Computed values

According to PBEsol, MnCo3 (Cmmm) has a mean spin polarisation of the phonon-limited current of 78 %, a highest spin polarisation of the phonon-limited conductivity along any direction of 82 %, an absolute value of the average spin polarisation of the phonon-limited current of 78 % and an electron-phonon resistivity at 300 K along the direction of highest conductivity of 18.65 micro-ohm cm.